DFT results

Calculations on MgAl2GeP4 (I-42m) with DFT-r2SCAN yield a unit cell volume of 340.0 Å³ and a number of formula units Z of 2. Calculations on Sc$_{6}$PAs$_{5}$ (C2/m, No. 12) with PET-MAD-S 1.6 (machine-learned potential) yield a unit cell volume of 487.6 Å³ and a number of formula units Z of 2.